Calculated properties

r2SCAN gives AlInO (space group Pm, No. 6) a volume of the unit cell of 1241 Å³, a number of atoms in the cell of 78 and a volume per atom of 15.91 Å³.